When Ca2PdPt2 (space group Immm) is calculated with r²SCAN, the G-modulus is 35.6 GPa, the Young's modulus is 95.2 GPa, the Poisson's ratio ν is 0.34, the mass per unit volume is 9.18 g cm⁻³, the bulk modulus −V(∂P/∂V) is 93.8 GPa and the universal anisotropy index A^U is 1.3.

When Na4FeO4 (space group P-1) is calculated with r²SCAN, the net spin moment is 0.00 μ_B/atom.

When F on Te's site in Pr2O2Te (space group I4/mmm) is calculated with r²SCAN with HSE06 band edges (remark: 4f levels left out), the charge-state transition level (1+/0) referenced to the VBM is 2.29 eV and the charge-state transition level (1+/0) under the CBM is 0.07 eV.

We ran rVV10 on a sheet of HfZrTiS6 (space group Cm) (1 layer) and found that its energy of cleavage is 0.38 J/m².